Simulation summary

At the harmonic phonons (r2SCAN, with PBEsol+U's Born charges) level, Li5Zn2Ni3In5O15 (space group C2, #5) shows a r2SCAN frequency of the highest-lying Γ phonon before the LO-TO correction of 621 cm-1, a lowest r2SCAN phonon frequency at zone-boundary points q = G/2 (negative if imaginary) of 43 cm-1, a first moment of the normalized r2SCAN phonon density of states of 308 cm-1, a r2SCAN ratio of the top to the bottom of the first phonon gap (1 if gapless) of 1.01 and a r2SCAN-calculated energy of zero-point motion of 57.4 meV/atom.